When bismuth copper selenide (BiCuSe₂) in Pnma is calculated with r2SCAN+rVV10, the theoretical smallest valence-to-conduction band separation at the same k-point is 0.72 eV.
When BiXeF7 in P21/m is calculated with r2SCAN, the D_calc is 4.09 g/cm3, the ΔE vs. competing phases is 46 meV/atom and the atomisation energy per atom is 2.43 eV atom⁻¹.
When CaSnF6 in Fm-3m (on the lattice of CaPbF6) is calculated with GLLB-SC, the theoretical Eg (direct) is 10.00 eV.
When MgCNi3 in Pm-3m (+2% biaxial strain in the (001) plane) is calculated with r2SCAN+rVV10, the out-of-plane (c-axis) ρλ product is 11.79 10⁻¹⁶ Ω m².
When hafnium tin oxide (HfSnO₄) in Cmmm is calculated with PBE, the theoretical band gap Eg is 2.14 eV.
We ran HSE06 on CuMnSI in I2₁2₁2₁ and found that its magnetic moment is 0.00 μB/atom.
We ran r2SCAN on HfMn2Pt3Sb3 in Imm2 and found that its highest magnetic moment on any atom is 4.27 μB, its net magnetization is 0.56 T, its abs((N_↑ − N_↓)/(N_↑ + N_↓)) at EF is 93 % and its energy advantage of parallel spin alignment over the best alternative arrangement is 39 meV per magnetic atom.
We ran phonons alone in PBEsol, at 300 K on intermetallic ThPt in Cmcm and found that its electron mean free path λ (300 K) is 8.6 nm.